## CaBaP<sub>2</sub>Te<sub>3</sub>Se<sub>3</sub> [P1]
rev-vdW-DF2 results
volume of the conventional unit cell: 301.3 Å³
number of formula units Z: 1
volume per atom: 30.13 Å³

## HfSrSi₂O₇ [Cmcm]
SevenNet-l3i5+D3(BJ) (machine-learned potential) results
volume of the conventional unit cell (44 atoms): 573.1 Å³

## AlZnInO<sub>4</sub> [R3m]
DFT (PBEsol) results
volume of the conventional unit cell (hexagonal axes, Z = 3): 234.9 Å³

## BaAg<sub>3</sub>Ga<sub>2</sub> [Cmcm]
DFT (r2SCAN) results
volume of the conventional unit cell (Z = 4): 534.7 Å³

## Ca<sub>3</sub>Y [P4/nmm]
DFT (r2SCAN) results
volume of the conventional unit cell: 323.5 Å³
number of atoms in the cell: 8

## Gd(NO<sub>3</sub>)(OH)<sub>2</sub> [P2<sub>1</sub>]
rev-vdW-DF2 results
volume of the conventional unit cell (Z = 2): 180.7 Å³

## SrLi [Pm-3m]
PBE+D3 results
volume of the conventional unit cell (Z = 1): 75.83 Å³

## Pb<sub>15</sub>InTe<sub>16</sub> [Im-3m]
revTPSS results
volume of the conventional unit cell: 2181 Å³
number of formula units Z: 2

## In<sub>2</sub>GaPAs<sub>2</sub> [P3m1]
RPBE results
volume of the conventional unit cell: 167.8 Å³
number of atoms in the cell: 6

## Na<sub>2</sub>Fe(AsO<sub>4</sub>)(CO<sub>3</sub>) [P2<sub>1</sub>/m]
r2SCAN+U results
volume of the conventional unit cell: 317.5 Å³
number of atoms in the cell: 24

## Hf2Ni2Sn [Immm]
DFT (r2SCAN) results
volume of the conventional unit cell (10 atoms): 168.9 Å³

## double perovskite Ba<sub>2</sub>SmIrO<sub>6</sub>
DFT (PBE) results
volume of the conventional unit cell (Z = 4): 617.2 Å³